First-principles data

Task: estimate the r2SCAN+rVV10 result for Rh(111) on SnO2(101) (rutile structure).
Answer: vertical distance across the interface 1.74 Å

Task: estimate the r2SCAN meta-GGA result for CaScRuO6 [P-31c, trigonal].
Answer: mean local plus induced spin moment per Ru atom 0.99 μ_B

Q: What does r2SCAN meta-GGA give for Sc6CO2N3 [C2/m]?
A: The elastic constant C44 is 151 GPa, the elastic constant C55 is 151 GPa, the elastic constant C66 is 153 GPa, the elastic constant C15 is 5.0 GPa, the elastic constant C25 is -3.1 GPa and the elastic constant C35 is 1.5 GPa.

Task: estimate the r2SCAN+rVV10 result for SrAlSb [Pnma, orthorhombic].
Answer: CIE 1976 lightness 74, CIELAB a* 1, b* value -2 and CIE 1976 a,b chroma 2